DFT (PBEsol) run on Hf2ZrNi4Sb4 (I-42m) finished: cell volume (Z = 2) = 429.2 Å³
revTPSS run on tetragonal Ta4Mo3 (#139) finished: conventional cell volume = 232.6 Å³, number of formula units Z = 2
DFT (PBEsol) run on Nb6Mo5Ge (Immm) finished: unit cell volume = 391.0 Å³, number of atoms in the cell = 24
GFN1-xTB (tight binding) run on graphite (C) (#194) finished: unit cell volume (4 atoms) = 34.21 Å³
r2SCAN+rVV10 run on NaMg2GaTe4 (I-42m) finished: unit-cell volume = 537.8 Å³, number of atoms in the cell = 16
optB86b-vdW run on tetradymite-type Sb2Te2Se finished: unit-cell volume (hexagonal axes) = 462.8 Å³, number of formula units Z = 3, volume per atom = 30.85 Å³
optPBE-vdW run on orthorhombic CuGaSTe (#24) finished: unit-cell volume (16 atoms) = 382.1 Å³
PET-OMAD-S+D3(BJ) (machine-learned potential) run on rhombohedral AgBiS2 (#166) finished: cell volume (hexagonal axes) = 243.9 Å³, number of atoms in the cell = 12
PET-MAD-S 1.6 (machine-learned potential) run on tetragonal Ir2CuZn (#99) finished: unit cell volume (Z = 1) = 53.55 Å³, volume per atom = 13.39 Å³
HSE06 hybrid DFT run on orthorhombic B8P6SbAs (#38) finished: unit-cell volume = 398.5 Å³, number of atoms in the cell = 32, volume per atom = 12.45 Å³
r2SCAN+rVV10 run on příbramite (CuSbSe2) (#62) finished: conventional cell volume (Z = 4) = 376.0 Å³
DFT (PBE) run on orthorhombic GeSi2O6 (#21) finished: unit-cell volume = 272.0 Å³, number of atoms in the cell = 18, volume per atom = 15.11 Å³
DFT (PBEsol) run on M-type LuTaO4 (C2/c) finished: unit cell volume (24 atoms) = 282.2 Å³, volume per atom = 11.76 Å³
DFT (PBEsol) run on MoAl4 (Cm) finished: cell volume = 475.5 Å³, number of atoms in the cell = 30
HSE06 hybrid DFT run on YAgSn (F-43m) finished: unit cell volume = 302.5 Å³, number of formula units Z = 4
DFT (PBE) run on LiBeAs (P4/nmm) finished: unit cell volume = 87.09 Å³, number of atoms in the cell = 6
r2SCAN+rVV10 run on trigonal WZr3Se4Te4 (#156) finished: unit cell volume = 321.6 Å³, number of formula units Z = 1
r2SCAN+rVV10 run on Na3Mg2In3 (P-62m) finished: cell volume V = 202.3 Å³, number of atoms in the cell = 8
r2SCAN meta-GGA run on tetragonal Zr3Pd5 (#129) finished: cell volume = 281.0 Å³, number of atoms in the cell = 16
PBEsol+D3 run on RbO (P-62m) finished: unit cell volume = 241.3 Å³, number of atoms in the cell = 12, volume per atom = 20.11 Å³
HSE06+D3 run on rhombohedral Dy2Mg2NiCuBi4 (#160) finished: cell volume V (hexagonal axes, 60 atoms) = 1401 Å³
PET-OMat-S (machine-learned potential) run on MoN2 (P63/mmc) finished: conventional cell volume (6 atoms) = 57.39 Å³, volume per atom = 9.565 Å³
r2SCAN+U run on orthorhombic CaCuMn2Tc4O12 (#71) finished: unit-cell volume (40 atoms) = 436.4 Å³
BEEF-vdW run on orthorhombic LaCuGa2Al (#44) finished: volume of the unit cell (10 atoms) = 197.2 Å³